AgBiS₂ (R3̄m, #166), conduction electrons
functional: r²SCAN with spin–orbit coupling
remark: The undoped crystal's own electrons and holes change the coefficient by 10 μV/K or more up to 10¹⁹ per cm³ at 600 K and up to 10²⁰ at 900 K, and the second set's often at heavier doping and lower temperature too. Those values, of which some even have their sign reversed, hang on the gap, and on giving electrons and holes the same relaxation time. r2SCAN usually makes a gap too narrow. HSE06 gives these bands a gap of 0.67 eV
Seebeck coefficient S at T = 300 K and doping concentration 1e+18 cm⁻³: -403 μV K⁻¹
Seebeck coefficient S at T = 300 K and doping concentration 1e+19 cm⁻³: -224 μV K⁻¹
Seebeck coefficient S at T = 300 K and doping concentration 1e+20 cm⁻³: -87 μV K⁻¹
Seebeck coefficient S at T = 300 K and doping concentration 1e+21 cm⁻³: -34 μV K⁻¹

Y₂Ti₂O₇ (Cmc2₁, #36), free holes
functional: r²SCAN with spin–orbit coupling
remark: The holes are so heavy that they may hop rather than move in bands, which the calculation assumes
Seebeck coefficient S at T = 300 K and doping concentration 1e+18 cm⁻³: 774 μV K⁻¹
Seebeck coefficient S at T = 300 K and doping concentration 1e+19 cm⁻³: 576 μV K⁻¹
Seebeck coefficient S at T = 300 K and doping concentration 1e+20 cm⁻³: 379 μV K⁻¹
Seebeck coefficient S at T = 300 K and doping concentration 1e+21 cm⁻³: 189 μV K⁻¹

Sr₃Al₂Ge₄ (C2/m, #12), free holes
functional: r²SCAN with spin–orbit coupling
remark: The undoped crystal's own electrons and holes change the coefficient by 10 μV/K or more up to 10¹⁹ per cm³ at 300 K, up to 10²⁰ at 600 K and up to 10²⁰ at 900 K, and the second set's often at heavier doping and lower temperature too. Those values, of which some even have their sign reversed, hang on the overlap, and on giving electrons and holes the same relaxation time. r2SCAN can close a real gap. HSE06 gives these bands no gap
Seebeck coefficient S at T = 300 K and doping concentration 1e+18 cm⁻³: 5 μV K⁻¹
Seebeck coefficient S at T = 300 K and doping concentration 1e+19 cm⁻³: 24 μV K⁻¹
Seebeck coefficient S at T = 300 K and doping concentration 1e+20 cm⁻³: 61 μV K⁻¹
Seebeck coefficient S at T = 300 K and doping concentration 1e+21 cm⁻³: 29 μV K⁻¹

Zn₃GaRhO₆ (R3m, #160), free holes
functional: HSE06 with spin–orbit coupling
remark: The holes are so heavy that they may hop rather than move in bands, which the calculation assumes
Seebeck coefficient S at T = 300 K and doping concentration 1e+18 cm⁻³: 736 μV K⁻¹
Seebeck coefficient S at T = 300 K and doping concentration 1e+19 cm⁻³: 538 μV K⁻¹
Seebeck coefficient S at T = 300 K and doping concentration 1e+20 cm⁻³: 338 μV K⁻¹
Seebeck coefficient S at T = 300 K and doping concentration 1e+21 cm⁻³: 124 μV K⁻¹

CaWO4 (I41/a), holes
functional: r²SCAN with spin–orbit coupling
Seebeck coefficient S at T = 300 K and doping concentration 1e+18 cm⁻³: 700 μV K⁻¹
Seebeck coefficient S at T = 300 K and doping concentration 1e+19 cm⁻³: 502 μV K⁻¹
Seebeck coefficient S at T = 300 K and doping concentration 1e+20 cm⁻³: 313 μV K⁻¹
Seebeck coefficient S at T = 300 K and doping concentration 1e+21 cm⁻³: 159 μV K⁻¹

Ta₂PdS₆ (C2/m, #12), free holes
functional: r²SCAN with spin–orbit coupling
remark: The undoped crystal's own electrons and holes change the coefficient by 10 μV/K or more up to 10²⁰ per cm³ at 300 K, up to 10²⁰ at 600 K and up to 10²⁰ at 900 K, and the second set's often at heavier doping and lower temperature too. Those values, of which some even have their sign reversed, hang on the overlap, and on giving electrons and holes the same relaxation time. r2SCAN can close a real gap. HSE06 gives these bands a gap of 0.32 eV
Seebeck coefficient S at T = 300 K and doping concentration 1e+18 cm⁻³: -20 μV K⁻¹
Seebeck coefficient S at T = 300 K and doping concentration 1e+19 cm⁻³: -12 μV K⁻¹
Seebeck coefficient S at T = 300 K and doping concentration 1e+20 cm⁻³: 55 μV K⁻¹
Seebeck coefficient S at T = 300 K and doping concentration 1e+21 cm⁻³: 9 μV K⁻¹

Ba₃Al₂S₆ (C2/c, #15), free holes
functional: HSE06 with spin–orbit coupling
Seebeck coefficient S at T = 300 K and doping concentration 1e+18 cm⁻³: 552 μV K⁻¹
Seebeck coefficient S at T = 300 K and doping concentration 1e+19 cm⁻³: 356 μV K⁻¹
Seebeck coefficient S at T = 300 K and doping concentration 1e+20 cm⁻³: 175 μV K⁻¹
Seebeck coefficient S at T = 300 K and doping concentration 1e+21 cm⁻³: 50 μV K⁻¹

SmSF (P4/nmm, #129), free holes
functional: r²SCAN with spin–orbit coupling
Seebeck coefficient S at T = 300 K and doping concentration 1e+18 cm⁻³: 499 μV K⁻¹
Seebeck coefficient S at T = 300 K and doping concentration 1e+19 cm⁻³: 305 μV K⁻¹
Seebeck coefficient S at T = 300 K and doping concentration 1e+20 cm⁻³: 141 μV K⁻¹
Seebeck coefficient S at T = 300 K and doping concentration 1e+21 cm⁻³: 60 μV K⁻¹

C₁₀H₁₆Li₄N₂O₁₀ (P1̄, #2), free holes
functional: r²SCAN with spin–orbit coupling
remark: The holes are so heavy that they may hop rather than move in bands, which the calculation assumes
Seebeck coefficient S at T = 300 K and doping concentration 1e+18 cm⁻³: 749 μV K⁻¹
Seebeck coefficient S at T = 300 K and doping concentration 1e+19 cm⁻³: 550 μV K⁻¹
Seebeck coefficient S at T = 300 K and doping concentration 1e+20 cm⁻³: 351 μV K⁻¹
Seebeck coefficient S at T = 300 K and doping concentration 1e+21 cm⁻³: 146 μV K⁻¹

TlBiS₂ (R3̄m, #166), free holes
functional: HSE06 with spin–orbit coupling
Seebeck coefficient S at T = 300 K and doping concentration 1e+18 cm⁻³: 246 μV K⁻¹
Seebeck coefficient S at T = 300 K and doping concentration 1e+19 cm⁻³: 102 μV K⁻¹
Seebeck coefficient S at T = 300 K and doping concentration 1e+20 cm⁻³: 73 μV K⁻¹

CaMoO4 (I41/amd), electrons
functional: HSE06 with spin–orbit coupling
Seebeck coefficient S at T = 300 K and doping concentration 1e+18 cm⁻³: -514 μV K⁻¹
Seebeck coefficient S at T = 300 K and doping concentration 1e+19 cm⁻³: -318 μV K⁻¹
Seebeck coefficient S at T = 300 K and doping concentration 1e+20 cm⁻³: -139 μV K⁻¹
Seebeck coefficient S at T = 300 K and doping concentration 1e+21 cm⁻³: -37 μV K⁻¹

BaCa₂Sb₂ (P3̄m1, #164), conduction electrons
functional: HSE06 with spin–orbit coupling
Seebeck coefficient S at T = 300 K and doping concentration 1e+18 cm⁻³: -524 μV K⁻¹
Seebeck coefficient S at T = 300 K and doping concentration 1e+19 cm⁻³: -328 μV K⁻¹
Seebeck coefficient S at T = 300 K and doping concentration 1e+20 cm⁻³: -146 μV K⁻¹
Seebeck coefficient S at T = 300 K and doping concentration 1e+21 cm⁻³: -37 μV K⁻¹

rhombohedral Bi (R-3m), electrons
functional: HSE06 with spin–orbit coupling
Seebeck coefficient S at T = 300 K and doping concentration 1e+18 cm⁻³: -77 μV K⁻¹
Seebeck coefficient S at T = 300 K and doping concentration 1e+19 cm⁻³: -82 μV K⁻¹
Seebeck coefficient S at T = 300 K and doping concentration 1e+20 cm⁻³: -41 μV K⁻¹
Seebeck coefficient S at T = 300 K and doping concentration 1e+21 cm⁻³: -36 μV K⁻¹

CdAl₄P₄Se (R3m, #160), conduction electrons
functional: r²SCAN with spin–orbit coupling
Seebeck coefficient S at T = 300 K and doping concentration 1e+18 cm⁻³: -475 μV K⁻¹
Seebeck coefficient S at T = 300 K and doping concentration 1e+19 cm⁻³: -280 μV K⁻¹
Seebeck coefficient S at T = 300 K and doping concentration 1e+20 cm⁻³: -113 μV K⁻¹
Seebeck coefficient S at T = 300 K and doping concentration 1e+21 cm⁻³: -21 μV K⁻¹

YP₅ (P2₁/m, #11), conduction electrons
functional: r²SCAN with spin–orbit coupling
remark: The undoped crystal's own electrons and holes change the coefficient by 10 μV/K or more up to 10¹⁹ per cm³ at 600 K and up to 10¹⁹ at 900 K, and the second set's often at heavier doping and lower temperature too. Those values hang on the gap, and on giving electrons and holes the same relaxation time. r2SCAN usually makes a gap too narrow. HSE06 gives these bands a gap of 0.70 eV
Seebeck coefficient S at T = 300 K and doping concentration 1e+18 cm⁻³: -430 μV K⁻¹
Seebeck coefficient S at T = 300 K and doping concentration 1e+19 cm⁻³: -236 μV K⁻¹
Seebeck coefficient S at T = 300 K and doping concentration 1e+20 cm⁻³: -74 μV K⁻¹

Ba2OSe (P4/nmm), holes
functional: r²SCAN with spin–orbit coupling
Seebeck coefficient S at T = 300 K and doping concentration 1e+18 cm⁻³: 644 μV K⁻¹
Seebeck coefficient S at T = 300 K and doping concentration 1e+19 cm⁻³: 446 μV K⁻¹
Seebeck coefficient S at T = 300 K and doping concentration 1e+20 cm⁻³: 254 μV K⁻¹
Seebeck coefficient S at T = 300 K and doping concentration 1e+21 cm⁻³: 93 μV K⁻¹